Calculated properties

Mo5Cr (space group Cmmm) was studied in r2SCAN, where its d(log moment)/d(log volume) equals 8.57 and its bulk modulus under hydrostatic loading equals 243 GPa.